Calculated properties

| compound | space group | case | method | remark | result |
|---|---|---|---|---|---|
| Pt3Ti4 | R-3 | substitutional Mn impurity at the Ti site (site 2 of 3), on 1 of 16 sublattice sites | HSE06 | doubtful: the cells may be in different spin or electronic states, so their differences needn't come from the stated change | D(E) averaged from about 0.4 eV below to about 0.4 eV above EF 0.459 states/eV per atom |
| Cs3I2F | Cmcm | - | r2SCAN+rVV10 | - | 5p orbital population per Cs atom (occupied states) 6.0; VBM-referenced center of mass of the occupied Cs 5p partial DOS -7.27 eV; 5p orbital population per I atom (occupied states) 5.7; VBM-referenced center of mass of the occupied I 5p partial DOS -0.90 eV; 2p orbital population per F atom (occupied states) 5.9; VBM-referenced center of mass of the occupied F 2p partial DOS -2.04 eV |
| InNbO4 | P2/c | - | derived from HSE06, and from the Bethe-Salpeter equation (on r2SCAN's bands, from G0W0's gap), with any spin-orbit correction | - | first bright exciton energy with spin-orbit correction 4.55 eV |
| GaCa2GeN | P21/m | - | HSE06 + spin-orbit coupling | - | intrinsic conductivity normalised by the relaxation time τ at room temperature 0.0011 ×10¹⁸ per Ω m s; intrinsic conductivity normalised by the relaxation time τ at 600 K 0.18 ×10¹⁸ per Ω m s; intrinsic conductivity normalised by the relaxation time τ at 900 K 1.2 ×10¹⁸ per Ω m s |
| CuPt-ordered Ga2AsP | R3m | - | HSE06 + spin-orbit coupling | - | intrinsic a-axis conductivity per unit relaxation time (σa/τ) at T = 900 K 0.00012 ×10¹⁸ per Ω m s; intrinsic σ/τ along c at 900 K 6.9e-05 ×10¹⁸ per Ω m s |
| Ag5PO4Se | P4/nmm | substitutional C impurity at the O site, growth conditions giving the lowest defect formation energy | r2SCAN with HSE06 band edges | further charges may be stable | defect formation enthalpy with the Fermi energy at midgap 5.22 eV |
| C10H9ClO2 | P-1 | - | r2SCAN+rVV10 | - | electron mass 23° off the [1−11] direction 2.1 mₑ; electron mass 23° off the [10−1] direction 6.3 mₑ; electron mass 23° off the [110] direction 19 mₑ |
| TaNdO4 | P2/c | - | r²SCAN | without LO-TO splitting | top zone-centre optical mode 806 cm⁻¹ |